DFT results

r2SCAN meta-GGA predicts that ScHf in P-6m2 has a ⟨V_Bader⟩(Sc) of 14.5 Å3 and a ⟨V_Bader⟩(Hf) of 31.9 Å3.
r2SCAN+U predicts that CaLaFeVO6 in P1 has a ⟨V_Bader⟩(Ca) of 11.7 Å3, a ⟨V_Bader⟩(La) of 17.2 Å3, a ⟨V_Bader⟩(Fe) of 7.2 Å3, a ⟨V_Bader⟩(V) of 6.6 Å3 and a ⟨V_Bader⟩(O) of 12.1 Å3.
r2SCAN+rVV10 predicts that NaPH2Se2 in C2/m has a ⟨V_Bader⟩(Na) of 9.9 Å3, a ⟨V_Bader⟩(P) of 12.9 Å3, a ⟨V_Bader⟩(H) of 10.4 Å3 and a ⟨V_Bader⟩(Se) of 37.6 Å3.
r2SCAN meta-GGA gives La3Mg7In4 in C2/m a ⟨V_Bader⟩(La) of 27.4 Å3, a ⟨V_Bader⟩(Mg) of 12.6 Å3 and a ⟨V_Bader⟩(In) of 49.8 Å3.
r2SCAN+rVV10 gives La2GeSe in Pmmn a ⟨V_Bader⟩(La) of 23.8 Å3, a ⟨V_Bader⟩(Ge) of 36.7 Å3 and a ⟨V_Bader⟩(Se) of 34.3 Å3.
r2SCAN meta-GGA gives Nb2PtBe2 in P4/mbm a ⟨V_Bader⟩(Nb) of 14.7 Å3, a ⟨V_Bader⟩(Pt) of 26.5 Å3 and a ⟨V_Bader⟩(Be) of 4.5 Å3.
r2SCAN+rVV10 gives CsGdZnS3 in Cmcm a ⟨V_Bader⟩(Cs) of 36.8 Å3, a ⟨V_Bader⟩(Gd) of 16.3 Å3, a ⟨V_Bader⟩(Zn) of 13.0 Å3 and a ⟨V_Bader⟩(S) of 32.2 Å3.
r2SCAN+U gives MgCr4O8 in R-3m a ⟨V_Bader⟩(Mg) of 5.2 Å3, a ⟨V_Bader⟩(Cr) of 7.3 Å3 and a ⟨V_Bader⟩(O) of 13.6 Å3.
r2SCAN meta-GGA gives Mn2Si in P63/mmc a ⟨V_Bader⟩(Mn) of 11.3 Å3 and a ⟨V_Bader⟩(Si) of 15.2 Å3.
r2SCAN+U+rVV10 predicts that CsV(C2O4)2·6H2O in C2/m has a ⟨V_Bader⟩(Cs) of 36.3 Å3, a ⟨V_Bader⟩(V) of 8.1 Å3, a ⟨V_Bader⟩(H) of 1.6 Å3, a ⟨V_Bader⟩(C) of 4.7 Å3 and a ⟨V_Bader⟩(O) of 17.3 Å3.
r2SCAN meta-GGA gives Ca2GaTaO6 in P21/c a ⟨V_Bader⟩(Ca) of 11.3 Å3, a ⟨V_Bader⟩(Ga) of 6.8 Å3, a ⟨V_Bader⟩(Ta) of 8.8 Å3 and a ⟨V_Bader⟩(O) of 12.7 Å3.
r2SCAN meta-GGA gives Ba2Zn7Ga in P-4m2 a ⟨V_Bader⟩(Ba) of 26.7 Å3, a ⟨V_Bader⟩(Zn) of 20.6 Å3 and a ⟨V_Bader⟩(Ga) of 22.0 Å3.
r2SCAN meta-GGA predicts that La2ScSbO7 in Imma has a ⟨V_Bader⟩(La) of 18.1 Å3, a ⟨V_Bader⟩(Sc) of 8.6 Å3, a ⟨V_Bader⟩(Sb) of 9.2 Å3 and a ⟨V_Bader⟩(O) of 14.1 Å3.
r2SCAN+U predicts that delafossite AgCrO2 has a ⟨V_Bader⟩(Ag) of 17.9 Å3, a ⟨V_Bader⟩(Cr) of 7.7 Å3 and a ⟨V_Bader⟩(O) of 11.2 Å3.
r2SCAN meta-GGA predicts that Ba2P2O7 in P1 has a ⟨V_Bader⟩(Ba) of 24.0 Å3, a ⟨V_Bader⟩(P) of 2.9 Å3 and a ⟨V_Bader⟩(O) of 16.3 Å3.
r2SCAN meta-GGA gives ZnTiO3 in Cmc21 a ⟨V_Bader⟩(Zn) of 9.4 Å3, a ⟨V_Bader⟩(Ti) of 7.0 Å3 and a ⟨V_Bader⟩(O) of 12.1 Å3.
r2SCAN+U predicts that CeNiV2O8 in P-3m1 has a ⟨V_Bader⟩(Ce) of 16.8 Å3, a ⟨V_Bader⟩(Ni) of 9.0 Å3, a ⟨V_Bader⟩(V) of 7.8 Å3 and a ⟨V_Bader⟩(O) of 15.7 Å3.
r2SCAN meta-GGA gives Rh2PdCu9 in P4/mmm a ⟨V_Bader⟩(Rh) of 15.5 Å3, a ⟨V_Bader⟩(Pd) of 15.5 Å3 and a ⟨V_Bader⟩(Cu) of 11.1 Å3.
r2SCAN meta-GGA gives Li2PtS2 in Immm a ⟨V_Bader⟩(Li) of 3.6 Å3, a ⟨V_Bader⟩(Pt) of 22.7 Å3 and a ⟨V_Bader⟩(S) of 26.9 Å3.
r2SCAN meta-GGA gives Sc5Ga2Sn2 in Cmce a ⟨V_Bader⟩(Sc) of 12.8 Å3, a ⟨V_Bader⟩(Ga) of 29.7 Å3 and a ⟨V_Bader⟩(Sn) of 38.0 Å3.
r2SCAN+rVV10 predicts that Tl4Br3F2 in C2/m has a ⟨V_Bader⟩(Tl) of 28.0 Å3, a ⟨V_Bader⟩(Br) of 35.1 Å3 and a ⟨V_Bader⟩(F) of 15.2 Å3.
r2SCAN meta-GGA gives Ce2CdO2Se2 in P42/nmc a ⟨V_Bader⟩(Ce) of 19.1 Å3, a ⟨V_Bader⟩(Cd) of 21.6 Å3, a ⟨V_Bader⟩(O) of 12.8 Å3 and a ⟨V_Bader⟩(Se) of 33.0 Å3.
r2SCAN meta-GGA predicts that FeRh2Ir9 in P4/mmm has a ⟨V_Bader⟩(Fe) of 9.0 Å3, a ⟨V_Bader⟩(Rh) of 12.6 Å3 and a ⟨V_Bader⟩(Ir) of 14.8 Å3.
r2SCAN+rVV10 gives TiSnTe6 in C2/m a ⟨V_Bader⟩(Ti) of 11.0 Å3, a ⟨V_Bader⟩(Sn) of 23.4 Å3 and a ⟨V_Bader⟩(Te) of 35.7 Å3.